HSE06 run on rhombohedral Cu2SnCl6 (R-3, rhombohedral) finished: unit cell volume (hexagonal axes, Z = 3) = 739.5 Å³
HSEsol run on LaCuZnGa2 (I-4m2) finished: cell volume = 186.4 Å³, number of atoms in the cell = 10, volume per atom = 18.64 Å³
r2SCAN+rVV10 run on rhombohedral ordered Sb2Te0.5Se2.5 (R-3m, rhombohedral) finished: unit cell volume (hexagonal axes) = 842.7 Å³, number of atoms in the cell = 30, volume per atom = 28.09 Å³
PBEsol run on CSi5 (C2/m) finished: cell volume V = 393.7 Å³, number of formula units Z = 4